Computed values

When Mg$_{4}$CuGa (I422, no. 97) is calculated with r²SCAN+SOC, the electronic DOS in a window of about ±0.2 eV centered on the Fermi energy is 0.350 states/eV per atom. When Cu$_{3}$Cr(PO$_{4}$)$_{4}$ (Pm, no. 6) is calculated with r²SCAN+U, the chromium electric field gradient (V$_{zz}$) is 11.4 ×10²¹ V/m², the asymmetry parameter of the electric field gradient at Cr is 1, the modulus of the chromium nuclear quadrupole coupling e²Qq/h is 41.3 MHz and the maximum chromium nuclear quadrupole resonance (NQR) frequency is 23.8 MHz. When TiNb14Al (P4/mmm) is calculated with HSEsol, the electronic DOS in a window of about ±0.4 eV centered on the Fermi energy is 1.004 states/eV per atom. When Sc$_{5}$Sn$_{2}$Ge$_{2}$ (Cmce, no. 64) is calculated with DFT-r2SCAN, the bare Drude plasma energy is 2.46 eV, the smallest principal Drude plasma energy ħω_p is 1.77 eV, the lowest plasmon excitation energy is 15.11 eV, the fraction of incident sunlight absorbed by an opaque specimen is 50 %, the daylight transmission at 10 nm thickness is 31 % and the width of the hyperbolic frequency range is 0.00 eV. When Ti$_{3}$Fe$_{8}$Pt (P3m1, no. 156) is calculated with DFT-r2SCAN, the C$_{11}$ is 282 GPa, the C$_{12}$ is 98.4 GPa, the C$_{13}$ is 87.1 GPa, the C$_{33}$ is 277 GPa, the C$_{44}$ is 60.9 GPa and the C$_{14}$ is -3.4 GPa. We ran DFT-HSE06 on Ba$_{3}$(PSe$_{4}$)(PO$_{4}$) (P-1, no. 2) and found that its calculated smallest direct band-gap energy E$_{g}$,dir is 2.34 eV and its calculated SOC-corrected band gap is 2.33 eV. When Tl$_{3}$VO$_{4}$ (Imm2, no. 44) is calculated with DFT-r2SCAN, the m$_{e}$* along a is 0.64 m_e, the electron effective mass along the b axis is 0.93 m_e and the m$_{e}$* along c is 6.5 m_e. When La$_{2}$Mg$_{16}$Rh (R3m, no. 160) is calculated with DFT-r2SCAN, the electronic density of states at the Fermi level N(E$_{F}$) is 0.55 per eV per atom. We ran r²SCAN+rVV10 on Ag3VSe4 (Pmn21) and found that its energy above the ground-state hull is 59 meV atom⁻¹, its cohesive energy of the solid is 3.49 eV/atom and its density ρ is 5.80 g/cm³. We ran DFT-r2SCAN on ordered LaIr$_{2}$Ga$_{1.5}$Al$_{0.5}$ (P-4m2, no. 115) and found that its ΔH$_{f}$ is -0.86 eV/atom. We ran DFT-r2SCAN on Na$_{2}$HfBr$_{2}$I$_{4}$ (C2/m, no. 12) (remark: doubtful) and found that its m$_{h}$* (harmonic average over directions) is 1.672 m_e. We ran r²SCAN+rVV10 on LaYSbAs (R3m) and found that its bulk elastic modulus is 68 GPa. We ran DFT-r2SCAN on Y$_{3}$Ge$_{4}$ (Cmcm, no. 63) and found that its plasma frequency is 3.03 eV, its root mean square (RMS) electron velocity on the Fermi surface is 5.37 ×10⁵ m/s, its figure of merit ρ$_{0λ}$ is 29.9 ×10⁻¹⁶ Ω m², its smallest intraband plasma frequency is 2.59 eV, its maximum plasma frequency is 3.32 eV and its best-axis ρλ is 25.3 ×10⁻¹⁶ Ω m². We ran DFT-r2SCAN on cubic YOF (F-43m, no. 216) and found that its Fröhlich polaron constant α of conduction electrons is 4.63, its electron polaron binding energy is 337 meV, its m*$_{pol}$ (electron) is 6.9 m_e and its averaged LO-phonon energy E$_{LO}$ is 68 meV. When ordered MnFeNiGa$_{0.5}$Al$_{0.5}$ (P-4m2, no. 115) is calculated with DFT-r2SCAN, the ε$_{2}$^inter(3 eV) is 15 and the ε$_{2}$^inter(5 eV) is 7.2. When a KF(100)/AlGaN$_{2}$(100) [wurtzite (11-20)] junction is calculated with r²SCAN+rVV10, the work per unit area to separate the interface into two free surfaces is 1.18 J/m2, the closest atomic contact across the interface is 1.99 Å and the interfacial dipole shift is -5.32 eV.